First-principles data

Cu1 Rh2 Si1 in P4/mmm, No. 123
functional: DFT-PBEsol
bulk modulus: 228 GPa

monoclinic NaCo(SO4)F·2H2O in P21/m
functional: r²SCAN+U
shear modulus: 21.6 GPa
Young's modulus: 56.2 GPa
Poisson ratio: 0.30
density: 2.84 g/cm³
hydrostatic bulk modulus: 44.6 GPa
universal anisotropy index: 0.92

Cu2 Ga1 Y3 in P$\bar{3}$m1, No. 164
functional: DFT-r2SCAN
shear modulus: 36 GPa
Young's modulus: 93 GPa

Ba4 Fe1 O8 Ta1 in Cmmm, No. 65
functional: r²SCAN+U
vibrational free energy (50 K): 49 meV/atom
vibrational free energy (100 K): 47 meV/atom
vibrational free energy (200 K): 33 meV/atom
vibrational free energy (298 K): 10 meV/atom
vibrational free energy (600 K): -99 meV/atom
vibrational free energy (1000 K): -301 meV/atom

In1 Se1 Si1 in R$\bar{3}$m, No. 166
functional: GW (G0W0@r²SCAN)
calculated least direct gap: 1.59 eV
quasiparticle weight at valence top: 0.77
quasiparticle weight at conduction bottom: 0.79
calculated band gap with spin-orbit coupling: 1.57 eV
calculated least direct gap with spin-orbit coupling: 1.57 eV

Au1 Ba2 O6 Sc1 in R$\bar{3}$m, No. 166
functional: DFT-r2SCAN
nearest neighbours (Au–O): 1.99 Å
nearest neighbours (Sc–O): 2.02 Å
nearest neighbours (Ba–O): 2.86 Å

N3 Tb4 Y1 in P6$_3$/mmc, No. 194
functional: DFT-r2SCAN
density: 8.15 g/cm³
energy above competing phases: 23 meV/atom
states at Fermi level: 0.22 per eV per atom

Fe3 N1 Pt1 in Pm$\bar{3}$m, No. 221
functional: PET-OMat-S (machine-learned potential)
volume: 11.5 Å³ per atom

Nb1 Nd3 O7 in Pnma, No. 62, temperature: 300 K
functional: DFT-r2SCAN
lattice thermal conductivity within one 100 nm grain (a): 2.4 W/(m K)
lattice thermal conductivity within one 100 nm grain (b): 2.0 W/(m K)
lattice thermal conductivity within one 100 nm grain (c): 1.8 W/(m K)

Hf1 Pd1 in Cmcm, No. 63, Ag at the Pd position, sublattice concentration 1/12
functional: DFT-r2SCAN
substitution energy: 1.73 eV

Al1 Cs2 O10 P3 in P2$_1$/c, No. 14, temperature: 600 K
functional: DFT-r2SCAN
cubic forces at classical thermal displacements percent of harmonic: 19
four phonon percent of heat carrying phonons scattering: 32
tunnelling percent of conductivity: 74

Cd2 Cu1 In1 S4 in I$\bar{4}$2m, No. 121
functional: DFT-HSE06
calculated least direct gap: 1.51 eV
density: 4.70 g/cm³
energy above competing phases: 10 meV/atom